- tetragonal Sc4InN5 (#139): PBE volume of the conventional unit cell 237.2 Å³, number of formula units Z 2, volume per atom 11.86 Å³
- hexagonal Ti3Co2Cu3 (#189): EAM (force field) conventional cell volume 115.5 Å³, number of atoms in the cell 8
- trigonal Cu3Al3SeS5 (#157): r2SCAN conventional cell volume 228.3 Å³, number of atoms in the cell 12
- orthorhombic Nb2CoIr (#31): r2SCAN volume of the conventional unit cell 122.5 Å³, number of formula units Z 2
- tetragonal HoMn4Al8 (#139): r2SCAN cell volume 400.1 Å³, number of atoms in the cell 26
- triclinic C22H24N2O6 (#2): r2SCAN+rVV10 unit cell volume 438.5 Å³, number of formula units Z 1
- tetragonal RuCuZn2 (#123): MACE-MPA-0 (machine-learned potential) volume of the conventional unit cell (Z = 1) 53.58 Å³
- rhombohedral PdS (#166): vdW-DF-cx unit cell volume (hexagonal axes, Z = 6) 204.5 Å³
- monoclinic Rb2SnTe3 (#12): r2SCAN+rVV10 cell volume (Z = 4) 1044 Å³
- triclinic Cd4As3P5 (#1): PBEsol unit cell volume (12 atoms) 293.1 Å³
- FrAcS2 (R-3m): r2SCAN+rVV10 unit cell volume (hexagonal axes, 12 atoms) 425.4 Å³
- orthorhombic Cs2MgMn4Sb4 (#38): r2SCAN cell volume (22 atoms) 686.4 Å³
- orthorhombic HgSO4 (#31): r2SCAN+rVV10 volume of the unit cell (Z = 2) 150.7 Å³, volume per atom 12.56 Å³
- cubic Na3PtSb (#198): r2SCAN unit-cell volume (20 atoms) 440.0 Å³
- AlB2-type LuB2: PBE cell volume V (Z = 1) 33.46 Å³
- Rh3Sb (Pmmn): r2SCAN unit cell volume (Z = 2) 121.4 Å³